According to r2SCAN+rVV10, an electron trapped by its own lattice distortion in monoclinic WO(P2O7) [C2/m] has a self-trapping energy of 0.41 eV, an energy level below the conduction band minimum of 1.19 eV and a distortion energy E_dist of 0.78 eV.

At the HSE06 level, orthorhombic CsAgCuTaTe4 [Pma2] shows a phonon thermal conductivity along a at room temperature from the BTE with HSE06 force constants of 0.13 W m-1 K-1, a lattice thermal conductivity along the b axis at room temperature from the Boltzmann transport equation with HSE06 of 0.61 W m-1 K-1, a c-axis lattice thermal conductivity at room temperature from the Boltzmann transport equation with HSE06 of 0.57 W m-1 K-1, a phonon MFP at 50% of cumulative κ_L at room temperature from the HSE06 Boltzmann transport equation of 11.7 nm, a direction-averaged LTC in the isotopically pure limit at room temperature (phonon BTE at the HSE06 level) of 0.44 W m-1 K-1 and a fractional four-phonon scattering rate Γ_4/Γ_tot of heat-carrying phonons at room temperature from the HSE06 Boltzmann transport equation (BTE) of 21.0 %.

According to r2SCAN+rVV10, cubic CsYbCl3 [Pm-3m] has an energy above the convex hull of 0.0 meV atom⁻¹, an E_coh per atom of 4.01 eV atom⁻¹, a calculated density of 4.44 g cm⁻³ and a ΔH_f (incl. SOC) of -2.592 eV atom⁻¹.

According to r²SCAN, orthorhombic CrRh6In5 [Cmmm] has a maximum integrated spin magnetization within an atomic sphere of 3.41 μB.

According to HSE06, NaBaScWO6 [F-43m] has a calculated band gap of 3.78 eV.

At the r²SCAN level, ZrRuSb [F-43m] shows a ⟨V_Bader⟩(Zr) of 15.1 Å³, a ⟨V_Bader⟩(Ru) of 22.1 Å³ and a ⟨V_Bader⟩(Sb) of 25.8 Å³.

According to r2SCAN+rVV10, monoclinic Cs3Pb2PaSe6 [C2/m] has a ΔE_f of -1.33 eV atom⁻¹.

At the HISS level, trigonal Ti6O [P-31m] (+1% uniaxial strain parallel to [11-20]) shows a calculated band gap of 0.00 eV.

At the r²SCAN level, orthorhombic ZrTiNi [Pnma] shows a Zr-4d N(E_F) per eV per Zr atom of 1.07, a Ti-3d N(E_F) per eV per Ti atom of 0.67 and a Ni-3d N(E_F) per eV per Ni atom of 0.36.

At the r²SCAN level, Co2NiPt3 [Cmmm] shows a bulk modulus K of 228 GPa.

At the GW (G0W0@r2SCAN) level, K2NiF4-type Ba2SnO4 shows a calculated min. direct gap of 5.18 eV, a QP weight at the VBM of 0.76, a quasi-particle pole strength at the conduction band bottom of 0.83, a calculated fundamental gap including spin–orbit effects of 4.80 eV and a calculated E_g^dir (with SOC) of 5.15 eV.

At the PBE level, orthorhombic BaEr2ZnO5 [Pnma] (remark: 4f levels left out) shows a calculated band gap of 3.09 eV.

According to r²SCAN, cubic Sc2Cu6Al5 [Pm-3] has a shear modulus of elasticity of 84.0 GPa, a Young's modulus (Y) of 206 GPa, a transverse contraction ratio of 0.22, a calculated density of 5.42 g cm⁻³, a bulk modulus of elasticity of 124 GPa and a universal anisotropy index (5G_V/G_R + K_V/K_R − 6) of 0.04.

At the r²SCAN level, orthorhombic Hf3ZnN [Cmcm] shows an intensity reflection coefficient at 450 nm of 44 %, an intensity reflection coefficient at 550 nm of 49 %, an intensity reflection coefficient at 633 nm of 49 % and an intensity reflection coefficient at 650 nm of 49 %.

At the r²SCAN level, monoclinic NbVCu4 [C2/m] shows a near-Fermi-level density of states (DOS, window half-width ≈ 0.4 eV) of 0.650 states/eV per atom and a mixing energy relative to NbCu2 and VCu2 in the Immm structure of 4.781 meV atom⁻¹.

At the r²SCAN level, hexagonal Hf3NiCu2Al3 [P-62m] shows a real permittivity ε′ at 633 nm of 1.7 and an imaginary part of the relative permittivity at 633 nm of 21.